Simulation summary

We ran r2SCAN+rVV10 on Hg1 Te1 Y2 (Cmcm, no. 63) and found that its unit cell volume (Z = 4) is 440.3 Å³ and its volume per atom is 27.52 Å³.
When SrZnF4 (Cmcm) is calculated with PBEsol, the unit cell volume is 340.2 Å³ and the number of formula units Z is 4.
When S1 Se1 Ti1 (P-3m1, no. 164) is calculated with GFN1-xTB (tight binding) (remark: doubtful: it relaxed to a cell whose proportions differ from the given one's by over 8%), the unit cell volume (Z = 2) is 109.2 Å³.
When S1 Se1 Sn1 (P-3m1, no. 164) is calculated with r2SCAN+rVV10, the unit cell volume (6 atoms) is 148.0 Å³.
We ran PET-OMat-S (machine-learned potential) on N5 Nb3 Zr2 (I4/mmm, no. 139) and found that its unit cell volume is 230.1 Å³, its number of atoms in the cell is 20 and its volume per atom is 11.50 Å³.
We ran PET-OMat-S (machine-learned potential) on Cs1 H6 K2 N3 (Cm, no. 8) and found that its unit cell volume (Z = 2) is 391.5 Å³.
When HfTaNb (P4/nmm) is calculated with PBEsol, the unit cell volume (Z = 2) is 113.0 Å³.
We ran MACE-MPA-0 (machine-learned potential) on H1 Na3 O4 Se1 (P-43m, no. 215) and found that its unit cell volume (9 atoms) is 134.0 Å³.